Calculated properties

monolayer GaS on graphite was studied in r²SCAN+rVV10, where its unrelaxed separation energy per unit area equals 0.285 J m-2, its monolayer–substrate separation equals 3.41 Å, its work function Φ of the contact equals 4.34 eV and its ΔE_vac on adding the sheet equals 0.201 eV.

monolayer ZrNCl on Ga(010) was studied in r²SCAN+rVV10, where its unrelaxed separation energy per unit area equals 0.200 J m-2, its monolayer–substrate separation equals 3.705 Å and its work function Φ of the contact equals 4.827 eV.

Within r²SCAN+rVV10, monolayer TiS3 on ZrN(100) (remark: the sheet didn't stay whole) is found to have an unrelaxed separation energy per unit area of 3.46 J m-2, a monolayer–substrate separation of 2.56 Å, a work function Φ of the contact of 2.16 eV and a ΔE_vac on adding the sheet of 2.80 eV.

Within r²SCAN+rVV10, Nb (110)/ML SnSe2 (remark: the sheet didn't stay whole) is found to have an unrelaxed separation energy per unit area of 6.092 J m-2, a monolayer–substrate separation of 1.879 Å, a work function Φ of the contact of 4.625 eV and a ΔE_vac on adding the sheet of 1.028 eV.

Ta (110)/ML GeSe was studied in r²SCAN+rVV10 (remark: the sheet didn't stay whole), where its unrelaxed separation energy per unit area equals 4.62 J m-2, its monolayer–substrate separation equals 2.05 Å, its work function Φ of the contact equals 4.96 eV and its ΔE_vac on adding the sheet equals 0.291 eV.

monolayer WSe2 on Ta2Se was studied in r²SCAN+rVV10, where its unrelaxed separation energy per unit area equals 0.354 J m-2, its monolayer–substrate separation equals 3.352 Å, its work function Φ of the contact equals 3.758 eV and its ΔE_vac on adding the sheet equals 0.159 eV.

Within r²SCAN+rVV10, Ca2N/ML WSe2 is found to have an unrelaxed separation energy per unit area of 1.379 J m-2, a monolayer–substrate separation of 2.694 Å, a work function Φ of the contact of 3.576 eV and a ΔE_vac on adding the sheet of 0.650 eV.

Within r²SCAN+rVV10, monolayer MoTe2 on Al(111) is found to have an unrelaxed separation energy per unit area of 0.424 J m-2, a monolayer–substrate separation of 3.26 Å and a work function Φ of the contact of 4.04 eV.

Nb2CS2/ML GaS was studied in r²SCAN+rVV10, where its unrelaxed separation energy per unit area equals 0.265 J m-2, its monolayer–substrate separation equals 3.37 Å, its work function Φ of the contact equals 5.65 eV and its ΔE_vac on adding the sheet equals -0.144 eV.

Ta2Se/ML InSe was studied in r²SCAN+rVV10, where its unrelaxed separation energy per unit area equals 0.327 J m-2, its monolayer–substrate separation equals 3.15 Å, its work function Φ of the contact equals 3.81 eV and its ΔE_vac on adding the sheet equals 0.350 eV.

TaS2/ML PdS2 was studied in r²SCAN+rVV10, where its unrelaxed separation energy per unit area equals 0.302 J m-2, its monolayer–substrate separation equals 3.062 Å, its work function Φ of the contact equals 6.123 eV and its ΔE_vac on adding the sheet equals -0.505 eV.

Within r²SCAN+rVV10, NiSi2 (111)/ML WSSe (S side down) is found to have an unrelaxed separation energy per unit area of 0.360 J m-2, a monolayer–substrate separation of 3.13 Å, a work function Φ of the contact of 4.548 eV and a ΔE_vac on adding the sheet of -0.732 eV.

Within r²SCAN+rVV10, 1T-TaSe2/ML GaS is found to have an unrelaxed separation energy per unit area of 0.261 J m-2, a monolayer–substrate separation of 3.33 Å and a work function Φ of the contact of 4.84 eV.

Within r²SCAN+rVV10, As (01-12)/ML MoTe2 is found to have an unrelaxed separation energy per unit area of 0.360 J m-2, a monolayer–substrate separation of 3.49 Å, a work function Φ of the contact of 4.48 eV and a ΔE_vac on adding the sheet of -0.107 eV.

Within r²SCAN+rVV10, Mo (111)/ML GeSe (remark: the sheet didn't stay whole) is found to have an unrelaxed separation energy per unit area of 4.247 J m-2, a work function Φ of the contact of 4.103 eV and a ΔE_vac on adding the sheet of 0.515 eV.

Within r²SCAN+rVV10, Re (10-10)/ML PtSe2 (remark: the sheet didn't stay whole) is found to have an unrelaxed separation energy per unit area of 4.190 J m-2, a monolayer–substrate separation of 1.802 Å, a work function Φ of the contact of 4.817 eV and a ΔE_vac on adding the sheet of 0.459 eV.